Computed values

Task: estimate the r²SCAN result for Sr₂Mg₅In₅ in Pmmm.
Answer: second-order elastic constant C11 75.9 GPa, second-order elastic constant C12 27.1 GPa, second-order elastic constant C13 23.9 GPa, second-order elastic constant C22 58.1 GPa, second-order elastic constant C23 23.1 GPa and second-order elastic constant C33 61.7 GPa